Calculated properties

r2SCAN run on BaPdPt₂In₄ in No. 166 finished: real dielectric function ε1(633 nm) = -9.1, ε2 at 633 nm = 11
PBEsol run on MnCo in No. 51, under an applied pressure of 2 GPa finished: density of states N(E) averaged over approximately EF ± 0.2 eV = 0.962 states/eV per atom, mean Fermi velocity ⟨vF⟩ = 2.829 10⁵ m/s
r2SCAN run on FrLaS₂ in No. 194, lattice parameters set to FrLuS₂ values (remark: without LO-TO splitting) finished: highest optical phonon frequency at Γ = 321 cm-1
PET-OMat-S (machine-learned potential) run on Cd₃Hg₃Se₅Te in No. 156, -1.5% (101̄0) biaxial strain finished: V/N = 30.9 Å3/atom
r²SCAN with HSE06 band edges run on Sr2GeO4 in P21/c, interstitial Ge, in the growth that favours it most (remark: further charges may be stable) finished: formation energy in the +4 charge state with the Fermi level at the valence band maximum = -7.00 eV, formation energy in the +3 charge state with the Fermi level at the valence band maximum = -4.11 eV, formation energy in the +2 charge state with the Fermi level at the valence band maximum = -2.16 eV, formation energy in the +1 charge state with the Fermi level at the valence band maximum = 1.79 eV, formation energy in the 0 charge state with the Fermi level at the valence band maximum = 4.54 eV, formation energy in the -1 charge state with the Fermi level at the valence band maximum = 9.06 eV
r2SCAN run on CaMgSe₂ in No. 166, for T = 300 K finished: cubic force at classical thermal amplitudes (% of harmonic) = 20, % of heat-carrying phonon scattering from 4ph processes = 12, tunnelling contribution as a percentage of thermal conductivity = 3
r²SCAN with HSE06 band edges run on LiTlNd₂Mo₄O₁₆ in No. 15, Zr_{Nd}, Δμ at the growth limit of lowest defect ΔHf (remark: further charges may be stable) finished: formation energy in the +1 charge state with the Fermi level at the valence band maximum = -1.14 eV, formation energy in the 0 charge state with the Fermi level at the valence band maximum = 1.84 eV
r2SCAN run on LiSrPd in No. 129 finished: (Vxx − Vyy)/Vzz at the Pd site = 0.00, absolute value of eQV_zz/h at the palladium nucleus = 89.8 MHz, Pd NQR frequency ν_NQR (highest line) = 26.9 MHz
r²SCAN with HSE06 band edges run on BaSi6ON8 in Imm2, N vacancy, site 4c at 0.23 0 0.44 (remark: further charges may be stable) finished: charge-state transition level (2-/3-) referenced to the VBM = 5.38 eV, charge-state transition level (2-/3-) under the CBM = 0.25 eV
r²SCAN+rVV10 run on 1T-SiTe2 in P-3m1 finished: g(EF) = 0.49 per eV per atom
r²SCAN+U run on NiIrF₆ in No. 148, for T = 300 K finished: lattice component of thermal conductivity (κl) = 11 W m⁻¹ K⁻¹, κ_lat without phonon-isotope scattering = 11 W m⁻¹ K⁻¹, κ_lat (grain size 100 nm) = 7.3 W m⁻¹ K⁻¹, lattice component of thermal diffusivity = 3.8 mm²/s, isochoric volumetric heat capacity = 2.81 MJ/(m³ K), heat-capacity-weighted anharmonic linewidth (% of frequency) = 2.6
r²SCAN+U run on Rb₂UPuO₆ in No. 225 finished: saturation magnetisation μ_0M_s = 0.29 T
r²SCAN with spin–orbit coupling run on vacancy-ordered double perovskite Cs2TeCl6 in Fm-3m, electrons finished: thermoelectric power (TEP) at 600 K with doping of 1e+18 per cubic centimetre = -683 uV/K, thermoelectric power (TEP) at 600 K with doping of 1e+19 per cubic centimetre = -485 uV/K, thermoelectric power (TEP) at 600 K with doping of 1e+20 per cubic centimetre = -289 uV/K, thermoelectric power (TEP) at 600 K with doping of 1e+21 per cubic centimetre = -105 uV/K
r²SCAN shifted to the HSE06 gap run on NaAgPtF₆ in No. 163 finished: refractive index perpendicular to the c axis at 589 nm = 1.78, refractive index along the c axis at 589 nm = 1.77
r2SCAN run on Ho₂Ti₃Si₄ in No. 92 finished: average interband dielectric loss factor ε″ over the 800–2500 nm band = 31
r²SCAN+rVV10 run on RbMg₄Sb₂As in No. 123 finished: average Bader volume of Rb = 31.0 Å³, average Bader volume of Mg = 7.5 Å³, average Bader volume of Sb = 60.5 Å³, average Bader volume of As = 48.0 Å³
r²SCAN+rVV10 run on C₁₂H₁₀N₂O₄SZn in No. 15 finished: hull distance = 241 meV/atom, atomisation energy per atom = 5.03 eV per atom, density = 1.92 g/cc
r2SCAN run on Ag2Au6Zn in P42/mnm finished: density of states at the Fermi level with spin-orbit coupling = 0.28 per eV per atom
r²SCAN+U run on KCr₂O₄ in No. 10 finished: Cr-3d N(EF) per eV per Cr atom = 0.81, O-2p N(EF) per eV per O atom = 0.28
r²SCAN+U run on Li5Cu3Ti3GeO12 in P-1 finished: enthalpy of formation = -2.36 eV per atom
r²SCAN+rVV10 run on Si₂Te in No. 63 finished: calculated Eg = 0.00 eV
r²SCAN with HSE06 band edges run on RhGeTe in No. 61, As_{Te}, Δμ at the growth limit of lowest defect ΔHf finished: formation energy in the 0 charge state with the Fermi level at the valence band maximum = 0.97 eV, formation energy in the -1 charge state with the Fermi level at the valence band maximum = 0.99 eV
PET-MAD-S 1.6 (machine-learned potential) run on Hf₂ZnGa in No. 123 finished: lowest optical phonon frequency at Γ (imaginary shown as negative) = 93.79 cm-1
r²SCAN+rVV10 run on NaTaBr₆ in No. 148 finished: average Bader volume of Na = 9.7 Å³, average Bader volume of Ta = 12.1 Å³, average Bader volume of Br = 36.1 Å³